Computed values

Compound & Symmetry & Functional & net magnetization [μB per atom] \\
\hline
VO(OH) (vanadium oxyhydroxide) & Pnma, #62 & r2SCAN+U+rVV10 & 0.50 \\